First-principles data

GFN1-xTB (tight binding) run on α-Ti (P63/mmc) finished: unit-cell volume = 36.45 Å³, number of atoms in the cell = 2
PET-OMat-S (machine-learned potential) run on orthorhombic HfNTi (Pmn2_1, no. 31) finished: conventional cell volume (Z = 2) = 84.06 Å³
optB86b-vdW run on Na2Ba2P (P-3m1) finished: conventional cell volume (Z = 1) = 228.4 Å³
r2SCAN+rVV10 run on Zn3In2Te6 (R3) finished: unit cell volume (hexagonal axes) = 1040 Å³, number of atoms in the cell = 33, volume per atom = 31.52 Å³